Calculated properties

Task: estimate the HSE result for BaSr2S3 [C2/c].
Answer: density 3.860 g/cm³, mean distance to the nearest neighbour 3.031 Å, lattice constant a 7.557 Å, lattice constant b 13.09 Å, lattice constant c 7.540 Å and β of the conventional cell 109.4 °